Compound; Symmetry; Method; Result
FrYS4; P4/nbm; r2SCAN+rVV10 shifted to the HSE06 gap; "real part of the refractive index at 589 nm with the electric field perpendicular to c 2.54; RI at 589 nm (along c) 2.24"
GeHgLi2Se4; I-42m; r2SCAN+rVV10 shifted to the HSE06 gap; "real part of the refractive index at 589 nm with the electric field perpendicular to c 2.95; RI at 589 nm (along c) 2.83"
CePm2Rb3S6; C2/m; r2SCAN+rVV10 shifted to the HSE06 gap; "index of refraction at 589 nm for light polarized perpendicular to the ab-plane 1.99; refractive index nb at 589 nm 2.09; na(589 nm) 2.09"
BaCoNd2O5; Immm; r2SCAN+U shifted to the HSE06 gap; "na(589 nm) 2.12; refractive index nb at 589 nm 2.09; RI at 589 nm (along c) 2.12"
C4H8N10O6; P21/c; r2SCAN+rVV10 shifted to the HSE06 gap; "n (λ = 589 nm, E at 20° to c) 1.48; refractive index nb at 589 nm 2.05; n (λ = 589 nm, E at 45° to a) 2.05"
C20H10N4O4; Cmce; r2SCAN+rVV10 shifted to the HSE06 gap; "na(589 nm) 2.09; refractive index nb at 589 nm 1.99; RI at 589 nm (along c) 1.67"
Cs3Pb2S6U; C2/m; r2SCAN+rVV10 shifted to the HSE06 gap; "index of refraction at 589 nm for light polarized perpendicular to the ab-plane 2.39; refractive index nb at 589 nm 2.65; na(589 nm) 2.66"
At3FrRb2; P-3m1; r2SCAN+rVV10 shifted to the HSE06 gap; "real part of the refractive index at 589 nm with the electric field perpendicular to c 1.84; RI at 589 nm (along c) 1.85"
Ba3Ca3Cr2N8; P212121; r2SCAN shifted to the HSE06 gap; "na(589 nm) 2.69; refractive index nb at 589 nm 2.67; RI at 589 nm (along c) 2.69"
C16H11BrO; Pc; r2SCAN+rVV10 shifted to the HSE06 gap; "na(589 nm) 1.99; refractive index nb at 589 nm 2.11; index of refraction at 589 nm for light polarized perpendicular to the ab-plane 2.18"
Bi4S9Y2; P-3c1; r2SCAN shifted to the HSE06 gap + spin-orbit coupling; "real part of the refractive index at 589 nm with the electric field perpendicular to c 4.14; RI at 589 nm (along c) 4.31"
ZrBr4; C2/c; r2SCAN+rVV10 shifted to the HSE06 gap; "n (λ = 589 nm, E nearly ⊥ ab) 2.11; refractive index nb at 589 nm 2.14; n (λ = 589 nm, E at 6° to a) 2.24"
RaAm(CO3)2F; R-3m; r2SCAN shifted to the HSE06 gap; "real part of the refractive index at 589 nm with the electric field perpendicular to c 1.82; RI at 589 nm (along c) 1.64"
C9H9NO2; P-1; r2SCAN+rVV10 shifted to the HSE06 gap; "n (λ = 589 nm, E at 22° to a) 1.54; n (λ = 589 nm, E at 28° to c) 1.93; refractive index at 589 nm for light polarized at 27° to b 1.99"
Cs8Ni3O8; C2/m; r2SCAN+U+rVV10 shifted to the HSE06 gap; "refractive index nb at 589 nm 1.73; n (λ = 589 nm, E at 40° to a) 1.90; n (λ = 589 nm, E at 24° to c) 2.03"
MnSnF4; C2; r2SCAN+U+rVV10 shifted to the HSE06 gap; "refractive index at 589 nm nearly parallel to a* 1.72; n (λ = 589 nm, E at 8° to c) 1.76; refractive index nb at 589 nm 1.80"
AlAs2Cs2K; Ibam; r2SCAN+rVV10 shifted to the HSE06 gap; "na(589 nm) 3.10; refractive index nb at 589 nm 2.99; RI at 589 nm (along c) 3.07"
MnSnF6; P312; r2SCAN+U shifted to the HSE06 gap; "real part of the refractive index at 589 nm with the electric field perpendicular to c 1.49; RI at 589 nm (along c) 1.51"
MoS4Se4W3; P3m1; r2SCAN+rVV10 shifted to the HSE06 gap; "real part of the refractive index at 589 nm with the electric field perpendicular to c 4.80; RI at 589 nm (along c) 3.20"
AsBiCa2Cs2; P4mm; r2SCAN shifted to the HSE06 gap + spin-orbit coupling; "real part of the refractive index at 589 nm with the electric field perpendicular to c 3.07; RI at 589 nm (along c) 3.47"
NiO6SnTl2; C2; r2SCAN+U shifted to the HSE06 gap; "refractive index nb at 589 nm 2.50; n (λ = 589 nm, E at 49° to a) 2.62; n (λ = 589 nm, E at 16° to c) 2.71"
AgAsCeO5; C2/c; r2SCAN shifted to the HSE06 gap; "index of refraction for 589 nm light polarized perpendicular to the bc-plane 1.89; refractive index nb at 589 nm 1.97; RI at 589 nm (along c) 2.07"
Cs2PaS3; Cmcm; r2SCAN+rVV10 shifted to the HSE06 gap; "na(589 nm) 2.03; refractive index nb at 589 nm 2.11; RI at 589 nm (along c) 2.40"
P2PdRb2; Cmcm; r2SCAN+rVV10 shifted to the HSE06 gap; "na(589 nm) 2.67; refractive index nb at 589 nm 3.52; RI at 589 nm (along c) 3.90"